r²SCAN gives Sc5Cu2Al4 in Pbam a plasma frequency ω<sub>p</sub> of 2.69 eV, a Fermi-surface rms average of v<sub>F</sub> of 2.91 ×10⁵ m/s, a bulk resistivity × electron mean free path of 23.8 ×10⁻¹⁶ Ω m², a ħω_p,min of 1.37 eV, a largest principal value of ω<sub>p</sub> of 3.67 eV and a ρλ product along the best axis of 14.2 ×10⁻¹⁶ Ω m².